DFT results

At the DFT (PBEsol) level, monoclinic Li4SO3H4 (space group Pm) (remark: doubtful: the cell and its end members may not have kept one structure) shows an alloy formation enthalpy from the Ama2 parent compounds LiOH and LiSH of 29.79 meV atom⁻¹.